Simulation summary

| crystal | functional | remark | result |
|---|---|---|---|
| orthorhombic Li₂PdO₂(011) with a hexagonal K₃As(0001) overlayer | r2SCAN+rVV10 | - | ideal work of separation 0.62 J m-2; shortest interatomic distance across the interface 2.69 Å; interface dipole potential -0.46 eV |
| rhombohedral ZrCl₂(0001) with a cubic RuTe₂(111) overlayer | r2SCAN+rVV10 | - | ideal work of separation 0.29 J m-2; shortest interatomic distance across the interface 3.57 Å; interface dipole potential 0.82 eV |
| orthorhombic Zn₂SnO₄(010) [spinel (110)] with a cubic BaZrO₃(110) overlayer | r2SCAN+rVV10 | - | ideal work of separation 2.16 J m-2; shortest interatomic distance across the interface 1.95 Å; interface dipole potential -0.310 eV |
| Pnma GeS(100) on R-3m Sb2Te2Se(0001) | r2SCAN+rVV10 | - | ideal work of separation 0.35 J m-2; shortest interatomic distance across the interface 3.61 Å; interface dipole potential 0.05 eV |
| cubic Co₂MnGa(110) with a body-centered cubic Na(110) overlayer | r2SCAN+rVV10 | - | ideal work of separation 1.41 J m-2; shortest interatomic distance across the interface 2.76 Å; ΔΦ (Na relative to Co₂MnGa) -1.77 eV |
| Bi(0001) on ZrSi2(001) (C49 structure) | r2SCAN+rVV10 | - | ideal work of separation 0.80 J m-2; effective work of adhesion min(W_sep, 2γ_metal) 0.62 J m-2; Young contact angle θ_Y 0 °; interfacial distance 2.45 Å |
| tetragonal MgF₂(100) with a monoclinic Al₂O₃(100) overlayer | r2SCAN+rVV10 | - | ideal work of separation 1.00 J m-2; shortest interatomic distance across the interface 1.84 Å; interface dipole potential -1.06 eV |
| tetragonal Sr₃Ti₂O₇(001) with a cubic SrTiO₃(100) overlayer | r2SCAN+rVV10 | - | ideal work of separation 2.91 J m-2; shortest interatomic distance across the interface 1.95 Å; interface dipole potential 2.59 eV |
| cubic NbO(100) with a 3C-Ag(110) overlayer, fit 2 | r2SCAN+rVV10 | - | ideal work of separation 2.45 J m-2; shortest interatomic distance across the interface 2.71 Å; ΔΦ (Ag relative to NbO) 0.884 eV |
| orthorhombic MoO₃(100) with a trigonal MgO₂H₂(0001) overlayer | r2SCAN+rVV10 | - | ideal work of separation 0.250 J m-2; shortest interatomic distance across the interface 2.25 Å; interface dipole potential -2.04 eV |
| orthorhombic BaZnOS(110) with a trigonal Te(10-10) overlayer | r2SCAN+rVV10 | - | ideal work of separation 0.570 J m-2; shortest interatomic distance across the interface 2.20 Å; interface dipole potential 0.0470 eV |
| TaN(10-10) (P-6m2) with a rhombohedral Ni₃Se₂(10-11) overlayer | r2SCAN+rVV10 | - | ideal work of separation 1.03 J m-2; shortest interatomic distance across the interface 2.02 Å; ΔΦ (Ni₃Se₂ relative to TaN) -0.797 eV |
| P-3m1 La2O2S(0001) on I-42d AgGaSe2(101) | r2SCAN+rVV10 | - | ideal work of separation 0.48 J m-2; shortest interatomic distance across the interface 1.83 Å; interface dipole potential -0.71 eV |
| hexagonal MoSe₂(0001) with an orthorhombic Ag₂SO₄(001) overlayer | r2SCAN+rVV10 | - | ideal work of separation 0.444 J m-2; shortest interatomic distance across the interface 3.06 Å; interface dipole potential 0.619 eV |
| face-centered cubic Al(110) with an orthorhombic RuB₂(110) overlayer | r2SCAN+rVV10 | - | ideal work of separation 2.82 J m-2; shortest interatomic distance across the interface 2.30 Å; ΔΦ (RuB₂ relative to Al) 1.08 eV |
| F-43m InP(110) on I4/mmm Na4OI2(001) | r2SCAN+rVV10 | - | ideal work of separation 0.195 J m-2; shortest interatomic distance across the interface 3.24 Å; interface dipole potential 0.484 eV |
| P212121 GeF2(100) on P42/nmc ZrO2(001) | r2SCAN+rVV10 | - | ideal work of separation 1.13 J m-2; shortest interatomic distance across the interface 1.89 Å; interface dipole potential 0.311 eV |
| monoclinic Ba₃P₁₄(011) with an orthorhombic Ag₂BaSnS₄(010) overlayer | r2SCAN+rVV10 | - | ideal work of separation 0.456 J m-2; shortest interatomic distance across the interface 2.53 Å; interface dipole potential 0.262 eV |
| trigonal TiS₂(0001) with a rhombohedral CuGaO₂(01-12) overlayer | r2SCAN+rVV10 | - | ideal work of separation 0.521 J m-2; shortest interatomic distance across the interface 2.79 Å; interface dipole potential -0.951 eV |
| rhombohedral InGaZnO₄(11-20) with a rock-salt NbN(100) overlayer | r2SCAN+rVV10 | this method failed a lab check: work of separation | ideal work of separation 2.07 J m-2 |
| tetragonal CuAlSe₂(101) with a tetragonal ZnSnP₂(101) overlayer, fit 2 | r2SCAN+rVV10 | - | work of separation W_sep 1.10 J m-2; shortest interatomic distance across the interface 2.18 Å |
| Cr(110) bonded to Ta-terminated TaN(10−11) (tungsten carbide type) | r2SCAN+rVV10 | - | ideal work of separation 4.41 J m-2; effective work of adhesion min(W_sep, 2γ_metal) 4.41 J m-2; Young contact angle θ_Y 66.1 °; interfacial distance 2.38 Å |
| hexagonal GaN(0001)A with a delafossite PtCoO₂(01-12) overlayer | r2SCAN+rVV10 | this method failed a lab check: work of separation | ideal work of separation 2.25 J m-2 |
| trigonal PtS₂(0001) with a cubic TiN(100) overlayer | r2SCAN+rVV10 | this method failed a lab check: work of separation | ideal work of separation 1.12 J m-2 |